Calculated properties

We ran r²SCAN on rock-salt scandium monophosphide (space group Fm-3m) and found that its unit cell volume (Z = 4) is 150.4 Å³.

When YCuSnSe3 (space group Ama2) is calculated with GGA-PBEsol, the volume of the unit cell (Z = 4) is 547.6 Å³.

When HfO8Si2Zr (space group I-4m2) is calculated with GGA-PBE, the unit-cell volume is 267.3 Å³ and the number of formula units Z is 2.

When CuNi5Sb2 (space group R-3m) is calculated with GGA-PBEsol, the volume of the unit cell (hexagonal axes, 24 atoms) is 303.8 Å³.

When CSi7 (space group Amm2) is calculated with GFN1-xTB (tight binding), the unit cell volume (16 atoms) is 305.2 Å³.

When CrMoAu10 (space group C2/m) is calculated with PET-OMat-S (machine-learned potential), the unit cell volume (24 atoms) is 415.8 Å³ and the volume per atom is 17.33 Å³.

We ran r²SCAN on Hf5AgIn4 (space group P4/mmm) and found that its volume of the unit cell (Z = 1) is 208.5 Å³.

We ran r²SCAN on Ac4Cl16CsK3 (space group R-3m) and found that its cell volume (hexagonal axes, 72 atoms) is 2316 Å³.